AlCaBO₄ in P2₁, #4 was studied in r2SCAN, where its volume of the unit cell equals 160.2 Å³, its number of atoms in the cell equals 14 and its volume per atom equals 11.44 Å³.

Al₂ZnBa₂ in Immm, #71 was studied in PBEsol, where its volume of the unit cell equals 303.7 Å³, its number of atoms in the cell equals 10 and its volume per atom equals 30.37 Å³.

Within r2SCAN, AuLiF₂ in R3̄m, #166 is found to have a volume of the unit cell (hexagonal axes) of 143.2 Å³, a number of formula units Z of 3 and a volume per atom of 11.93 Å³.

Within PBEsol, In₃Au in I4/mmm, #139 is found to have a volume of the unit cell of 178.3 Å³ and a number of formula units Z of 2.

TlTaB2O6 in Cc was studied in r2SCAN, where its volume of the unit cell (40 atoms) equals 548.8 Å³ and its volume per atom equals 13.72 Å³.

Ga₂InLuO₆ in Cm, #8 was studied in MACE-MPA-0 (machine-learned potential), where its volume of the unit cell equals 248.5 Å³ and its number of formula units Z equals 2.

BaSrLi2S2F2 in P4mm was studied in SevenNet-0 (machine-learned potential), where its volume of the unit cell equals 153.7 Å³, its number of formula units Z equals 1 and its volume per atom equals 19.21 Å³.

Ca₂N₂Se in C2/c, #15 was studied in PBEsol (remark: doubtful: two programs disagree under PBEsol), where its volume of the unit cell (Z = 4) equals 359.1 Å³.

Within r²SCAN+D4, lanthanum bromide in R3̄, #148 is found to have a volume of the unit cell (hexagonal axes) of 983.3 Å³ and a number of atoms in the cell of 24.

Within r2SCAN, ZnGa2SiAsP3 in Cm is found to have a volume of the unit cell of 322.7 Å³, a number of formula units Z of 2 and a volume per atom of 20.17 Å³.

VRbCl₆ in C2/m, #12 was studied in PET-OMat-S (machine-learned potential) (remark: doubtful: it relaxed to a cell whose proportions differ from the given one's by over 8%), where its volume of the unit cell equals 515.6 Å³, its number of formula units Z equals 2 and its volume per atom equals 32.22 Å³.

Within LDA, Ag₂GeSn in P4/mmm, #123 is found to have a volume of the unit cell of 74.27 Å³ and a number of formula units Z of 1.

Al₄Ga₂NP₅ in P3m1, #156 was studied in GFN1-xTB (tight binding), where its volume of the unit cell equals 243.9 Å³ and its number of atoms in the cell equals 12.

Sn₂BeMgAs₄ in I4̄, #82 was studied in PET-MAD-S 1.6 (machine-learned potential), where its volume of the unit cell (16 atoms) equals 398.4 Å³.

Within r2SCAN, Ge₃SiO in P3, #143 is found to have a volume of the unit cell (45 atoms) of 886.1 Å³ and a volume per atom of 19.69 Å³.

Within r2SCAN, CoCuSm₂O₆ in R3̄, #148 is found to have a volume of the unit cell (hexagonal axes) of 324.6 Å³ and a number of atoms in the cell of 30.

Within r²SCAN+rVV10, Ba₄O₂Br₆ in P6₃mc, #186 is found to have a volume of the unit cell of 751.7 Å³, a number of formula units Z of 2 and a volume per atom of 31.32 Å³.

Within r²SCAN+rVV10, C₁₆H₂₀AuN₄NaO₄S₆ in P1̄, #2 is found to have a volume of the unit cell (Z = 1) of 576.2 Å³.

Au₂NdGe₂ in I4/mmm, #139 was studied in r2SCAN, where its volume of the unit cell equals 203.7 Å³ and its number of formula units Z equals 2.

Within PET-OMat-S (machine-learned potential), Cu₂PtMg in P4/mmm, #123 is found to have a volume of the unit cell of 55.82 Å³ and a number of atoms in the cell of 4.

Within r²SCAN+rVV10, CaSrLi₄Si₂ in R3̄m, #166 is found to have a volume of the unit cell (hexagonal axes) of 446.2 Å³ and a number of formula units Z of 3.

Within PBE, AlZr₄N₃ in P6₃/mmc, #194 is found to have a volume of the unit cell of 228.9 Å³, a number of atoms in the cell of 16 and a volume per atom of 14.31 Å³.

Pd₅AgTa₄ in Cmmm, #65 was studied in r²SCAN+rVV10, where its volume of the unit cell (20 atoms) equals 318.1 Å³.

Al₄NiCoRu₂ in P4mm, #99 was studied in HISS+SOC, where its volume of the unit cell equals 97.89 Å³, its number of atoms in the cell equals 8 and its volume per atom equals 12.24 Å³.

MgIn2S4 in R-3m was studied in rev-vdW-DF2, where its volume of the unit cell (hexagonal axes) equals 502.4 Å³ and its number of formula units Z equals 3.

Within r2SCAN, PdPt5Cu2 in I4/mmm is found to have a volume of the unit cell of 229.8 Å³ and a number of atoms in the cell of 16.

TiHfSbAs in P3̄m1, #164 was studied in r2SCAN, where its volume of the unit cell equals 163.3 Å³ and its number of formula units Z equals 2.

Within mBEEF, SnIrHf in F4̄3m, #216 is found to have a volume of the unit cell (Z = 4) of 246.4 Å³ and a volume per atom of 20.53 Å³.

Within r²SCAN+rVV10, Ti4NiCu in P4/mmm is found to have a volume of the unit cell (Z = 1) of 88.23 Å³.

MgAl3O in P4/nmm was studied in r2SCAN, where its volume of the unit cell equals 279.4 Å³ and its number of atoms in the cell equals 20.

Within N12, InSc₂CuN in P4/mmm, #123 is found to have a volume of the unit cell (Z = 1) of 78.55 Å³.

BaS3 in P-421m was studied in HSEsol, where its volume of the unit cell equals 191.1 Å³ and its number of atoms in the cell equals 8.